Calculations on rhombohedral intermetallic RhIr2Al4 (R-3m) with DFT-r2SCAN yield an energy above hull of 37 meV/atom, a cohesive energy of 5.84 eV/atom, a states at Fermi level of 0.44 per eV per atom, an unenhanced Sommerfeld coefficient of 7.21 mJ/(mol K²), a density of 9.57 g/cm³ and a formation energy with spin-orbit coupling of -0.959 eV/atom. With r2SCAN+rVV10, we obtain for GeP2 (Pbam) an isochoric heat capacity (50 K) of 12.6 J/(mol K), an isochoric heat capacity (100 K) of 31.2 J/(mol K), an isochoric heat capacity (200 K) of 55.2 J/(mol K), an isochoric heat capacity (298 K) of 64.8 J/(mol K), an isochoric heat capacity (600 K) of 72.0 J/(mol K) and an isochoric heat capacity (1000 K) of 73.8 J/(mol K). With r2SCAN, harmonic, at constant volume, we obtain for NaCl-type calcium monoselenide (CaSe) a harmonic heat capacity at 298 K by r2SCAN of 47.6 J/(mol K). Measurements on it find a heat capacity of 48.1 J/(mol K) (B1, 298.15 K). Calculations on triclinic S4I2O15 (P1) with r2SCAN+rVV10 yield an isochoric heat capacity (50 K) of 86 J/(mol K), an isochoric heat capacity (100 K) of 164 J/(mol K), an isochoric heat capacity (200 K) of 271 J/(mol K), an isochoric heat capacity (298 K) of 342 J/(mol K), an isochoric heat capacity (600 K) of 449 J/(mol K) and an isochoric heat capacity (1000 K) of 491 J/(mol K). Calculations on HfTaC2 (P4/mmm) with PET-OMAD-S (machine-learned potential) yield an entropy at 298.15 K of 81.28 J/(mol K). With DFT-r2SCAN, we obtain for orthorhombic V3Mo2B6 (vanadium molybdenum boride) (Cmmm) an energy above hull of 19 meV/atom, a cohesive energy of 6.41 eV/atom, a states at Fermi level of 0.50 per eV per atom, an unenhanced Sommerfeld coefficient of 12.9 mJ/(mol K²) and a density of 6.76 g/cm³. Calculations on L12 PdPt3 with DFT-r2SCAN yield an energy above hull of 0.0 meV/atom, a cohesive energy of 5.31 eV/atom, a states at Fermi level of 1.55 per eV per atom, an unenhanced Sommerfeld coefficient of 14.64 mJ/(mol K²), a density of 18.91 g/cm³ and a formation energy with spin-orbit coupling of -0.035 eV/atom. Calculations on tetragonal intermetallic MnNiCu2 (I-4m2) with DFT-r2SCAN yield an energy above hull of 65 meV/atom, a cohesive energy of 4.00 eV/atom, a states at Fermi level of 0.36 per eV per atom, an unenhanced Sommerfeld coefficient of 3.40 mJ/(mol K²) and a density of 8.47 g/cm³. Calculations on VFeIrAl (F-43m) with DFT-r2SCAN yield an energy above hull of 36 meV/atom, a cohesive energy of 5.58 eV/atom, a states at Fermi level of 0.38 per eV per atom, an unenhanced Sommerfeld coefficient of 3.60 mJ/(mol K²), a density of 10.4 g/cm³ and a formation energy with spin-orbit coupling of -0.568 eV/atom. Calculations on MnFe8 (R-3) with r2SCAN, harmonic, at constant volume yield a harmonic heat capacity at 298 K by r2SCAN of 207.0 J/(mol K). With DFT-r2SCAN, we obtain for orthorhombic intermetallic RhCu2Zn4 (Cmmm) an energy above hull of 80 meV/atom, a cohesive energy of 2.91 eV/atom, a states at Fermi level of 0.35 per eV per atom, an unenhanced Sommerfeld coefficient of 5.67 mJ/(mol K²) and a density of 8.34 g/cm³. Calculations on monoclinic intermetallic La3Pd4Cu2 (C2/m) with DFT-r2SCAN yield an energy above hull of 31 meV/atom, a cohesive energy of 4.65 eV/atom, a states at Fermi level of 0.38 per eV per atom, an unenhanced Sommerfeld coefficient of 8.10 mJ/(mol K²) and a density of 8.17 g/cm³. With PBEsol+DMFT, we obtain for ErCoSi (P4/nmm) an electronic heat capacity coefficient γ of 9.084 mJ/(mol K²). Calculations on tetragonal intermetallic Ta3Mo4 (I4mm) with PBEsol+DMFT yield an electronic heat capacity coefficient γ of 9.044 mJ/(mol K²). With PBEsol+DMFT, we obtain for orthorhombic MoCrB2 (molybdenum chromium boride) (Amm2) an electronic heat capacity coefficient γ of 7.156 mJ/(mol K²). Calculations on Ti3Mo3Ge2Si (P-62m) with PBEsol+DMFT yield an electronic heat capacity coefficient γ of 21.600 mJ/(mol K²).